Simulation summary

Calculations on gold(III) phosphate in No. 15 with evGW0 from r2SCAN yield a minimum direct band gap (evGW0) of 4.65 eV.